Crystal & Symmetry & Method & Result \\
\hline
intermetallic CoPd3Fe3 & #160 & DFT (PBEsol) & conventional cell volume (hexagonal axes) 270.3 Å³; number of formula units Z 3 \\
1T-PtSSe & - & PBE+D3(BJ) & conventional cell volume (Z = 1) 55.00 Å³ \\
thorium gold silicide ThAu2Si2 & #139 & DFT (PBEsol) & conventional cell volume 186.8 Å³; number of atoms in the cell 10 \\
intermetallic PtCoNi6 & #25 & DFT (r2SCAN) & conventional cell volume 89.96 Å³; number of atoms in the cell 8 \\
vanadium antimonide V3Sb4 & #12 & r²SCAN+rVV10 & conventional cell volume (14 atoms) 293.6 Å³ \\
potassium thorium oxide K2ThO3 & #15 & DFT (r2SCAN) & conventional cell volume 892.3 Å³; number of formula units Z 8 \\
tantalum tungsten molybdenum sulfide TaWMo2S8 & #25 & PBE+D3(BJ) & conventional cell volume (Z = 1) 211.4 Å³; volume per atom 17.62 Å³ \\
indium cadmium fluoride In2CdF4 & #139 & DFT (LDA) & conventional cell volume 219.6 Å³; number of formula units Z 2; volume per atom 15.69 Å³ \\
Ga5Al5C6As2 & #156 & PET-OMat-S (machine-learned potential) & conventional cell volume 257.0 Å³; number of formula units Z 1 \\
intermetallic Ti3Ru2 & #123 & r²SCAN+rVV10 & conventional cell volume (10 atoms) 148.2 Å³ \\
AuAlTe2 & I-42d & MS1 & conventional cell volume 471.8 Å³; number of formula units Z 4 \\
titanium manganese iron nitride Ti3MnFe2N & #216 & DFT (r2SCAN) & conventional cell volume (Z = 16) 1404 Å³ \\